{"compound": "high-pressure clinoenstatite (MgSiO3)", "space_group": "C2/c", "system": "interstitial H, in the growth that favours it most", "method": "r²SCAN with HSE06 band edges", "remark": "further charges may be stable", "formation energy with Fermi level at valence band top (charge +1) [eV]": -2.08, "formation energy with Fermi level at valence band top (charge -1) [eV]": 6.95}
{"compound": "WKCs₂BrCl₅", "space_group": "I4mm, #107", "method": "r²SCAN", "formation energy [eV/atom]": -1.57}
{"compound": "BaB₂Se₄", "space_group": "Cccm, #66", "method": "r²SCAN and r²SCAN+rVV10", "static dielectric constant": 8.3}
{"compound": "In₂Cd₂PtRhLi₂", "space_group": "P4̄m2, #115", "method": "r²SCAN", "formation energy [eV/atom]": -0.48}
{"compound": "InAg₂Mg₈", "space_group": "C2/m, #12", "method": "r²SCAN", "reflectance (450 nm) [%]": 84, "reflectance (550 nm) [%]": 84, "reflectance (633 nm) [%]": 83, "reflectance (650 nm) [%]": 83}
{"compound": "cubic ZnS(100)/cubic LaAlO₃(100) heterostructure, fit 3", "method": "r²SCAN+rVV10 with HSE06 band edges", "valence offset (film less substrate) [eV]": 1.27, "conduction offset (film less substrate) [eV]": -0.193}
{"compound": "Mn₂Ti₃", "space_group": "P4/mmm, #123", "method": "r²SCAN", "nearest neighbours (Ti–Mn) [Å]": 2.57, "nearest neighbours (Ti–Ti) [Å]": 2.87}
{"compound": "Ca(OH)Cl (calcium hydroxychloride)", "space_group": "P6₃mc, #186", "system": "H self-interstitial, in the growth that favours it most", "method": "r²SCAN with HSE06 band edges", "formation energy with Fermi level at valence band top (charge +1) [eV]": -1.50, "formation energy with Fermi level at valence band top (charge 0) [eV]": 3.03, "formation energy with Fermi level at valence band top (charge -1) [eV]": 6.59}